First-principles data

Formula & Symmetry & System & Functional & Cleavage energy [J/m²] \\
\hline
ordered ScSBr0.5I0.5 & Pmm2 & 2D form, 2-layer stack & rVV10 & 0.29 \\
HfSeTe & Cm & 2D form, layer count 1 & rVV10 & 0.38 \\
tin platinum sulfide Sn3PtS8 & P2/m & 2D form, layer count 1 & HSE06+D3 & 0.23 \\